{"formula": "NiPt", "sg": "#3", "xc": "MACE-MPA-0 (machine-learned potential)", "conventional cell volume (8 atoms) [Å³]": 108.4}
{"formula": "Al2NbO5F", "sg": "C2/m", "xc": "r²SCAN+D4", "unit cell volume [Å³]": 396.0, "number of formula units Z": 4}
{"formula": "KCo₂Ge₂", "sg": "#139", "xc": "DFT (r2SCAN)", "volume of the unit cell [Å³]": 191.9, "number of formula units Z": 2, "volume per atom [Å³]": 19.19}
{"formula": "Mg4La4Zn3CdIn4", "sg": "P-43m", "xc": "DFT (r2SCAN)", "volume of the unit cell (16 atoms) [Å³]": 398.6}
{"formula": "SrO", "sg": "#220", "xc": "DFT (r2SCAN)", "unit-cell volume (24 atoms) [Å³]": 498.2}
{"formula": "CaZnTe₂", "sg": "#162", "xc": "DFT (r2SCAN)", "cell volume V (Z = 3) [Å³]": 342.1, "volume per atom [Å³]": 28.51}
{"formula": "AgAuSrSnCl₆", "sg": "#146", "xc": "DFT-PBEsol", "unit cell volume (hexagonal axes, Z = 3) [Å³]": 839.3}
{"formula": "CsLiZn₂Br₆", "sg": "#15", "xc": "r²SCAN+rVV10", "cell volume V [Å³]": 1387, "number of formula units Z": 4}
{"formula": "NaRh2Sb", "sg": "Fm-3m", "xc": "r²SCAN+rVV10", "conventional cell volume (16 atoms) [Å³]": 249.6}
{"formula": "TiNb₅N₆", "sg": "#65", "xc": "WC", "conventional cell volume [Å³]": 251.1, "number of atoms in the cell": 24, "volume per atom [Å³]": 10.46}
{"formula": "InGa₆AlN₈", "sg": "#111", "xc": "DFT (r2SCAN)", "unit cell volume [Å³]": 187.5, "number of atoms in the cell": 16, "volume per atom [Å³]": 11.72}
{"formula": "In₆NP₅", "sg": "#25", "xc": "DFT-PBEsol", "unit cell volume [Å³]": 281.6, "number of formula units Z": 1}
{"formula": "Cd₂Cl₃Br", "sg": "#156", "xc": "PBE+D4", "conventional cell volume [Å³]": 156.7, "number of formula units Z": 1, "volume per atom [Å³]": 26.12}
{"formula": "WMoAl₁₀", "sg": "#149", "xc": "PET-OMat-S (machine-learned potential)", "conventional cell volume [Å³]": 184.6, "number of formula units Z": 1}
{"formula": "Ba₂SrCdS₄", "sg": "#10", "xc": "r²SCAN+SOC", "unit cell volume (Z = 1) [Å³]": 225.8, "volume per atom [Å³]": 28.23}
{"formula": "ScAuAg₂", "sg": "#139", "xc": "optB88-vdW", "unit cell volume [Å³]": 145.5, "number of atoms in the cell": 8}
{"formula": "DyAs", "sg": "Fm-3m", "xc": "DFT-PBEsol", "unit cell volume [Å³]": 188.3, "number of formula units Z": 4, "volume per atom [Å³]": 23.54}
{"formula": "Cs4PoO4", "sg": "P-1", "xc": "r²SCAN+rVV10", "cell volume [Å³]": 466.2, "number of atoms in the cell": 18}
{"formula": "Eu3Ru3GaAl8", "sg": "P4/mmm", "xc": "PBE+U", "unit-cell volume [Å³]": 283.4, "number of formula units Z": 1}
{"formula": "Cu₄Sc₃GaO₈", "sg": "#164", "xc": "DFT-PBEsol", "unit cell volume (16 atoms) [Å³]": 193.9}
{"formula": "HfZr₁₅O₃₂", "sg": "#121", "xc": "DFT (r2SCAN)", "unit cell volume [Å³]": 1084, "number of atoms in the cell": 96}
{"formula": "ZrPd2Ga", "sg": "Fm-3m", "xc": "DFT-PBEsol", "volume of the conventional unit cell [Å³]": 258.2, "number of atoms in the cell": 16}
{"formula": "Ti₃WCo₂", "sg": "#123", "xc": "optB88-vdW", "cell volume V [Å³]": 84.17, "number of atoms in the cell": 6}
{"formula": "Na2CdPb", "sg": "F-43m", "xc": "DFT (LDA)", "unit cell volume [Å³]": 371.0, "number of atoms in the cell": 16, "volume per atom [Å³]": 23.19}
{"formula": "RbNaCd₂Bi₂", "sg": "#99", "xc": "DFT-PBEsol", "cell volume [Å³]": 198.5, "number of atoms in the cell": 6}
{"formula": "CaMn2As2", "sg": "P-3m1", "xc": "PET-OMat-S (machine-learned potential)", "remark": "not the ground state", "volume of the unit cell [Å³]": 96.85, "number of atoms in the cell": 5}
{"formula": "MoW₃Ge₈", "sg": "#71", "xc": "PET-OMAD-S (machine-learned potential)", "unit cell volume (24 atoms) [Å³]": 357.0}
{"formula": "B2 CoAl", "sg": "Pm-3m", "xc": "EAM (force field)", "conventional cell volume [Å³]": 21.88, "number of atoms in the cell": 2}
{"formula": "TiMnCo₄Ge₂", "sg": "#38", "xc": "DFT (r2SCAN)", "volume of the conventional unit cell (Z = 2) [Å³]": 192.6}
{"formula": "SnGeSSe₃", "sg": "#156", "xc": "r²SCAN+D3(BJ)", "unit cell volume (6 atoms) [Å³]": 142.8}
{"formula": "BaCaLa₂Rh", "sg": "#123", "xc": "mBEEF", "unit cell volume [Å³]": 193.1, "number of formula units Z": 1}
{"formula": "Ag₂BeSnSe₄", "sg": "#121", "xc": "r²SCAN+rVV10", "unit-cell volume [Å³]": 385.3, "number of formula units Z": 2, "volume per atom [Å³]": 24.08}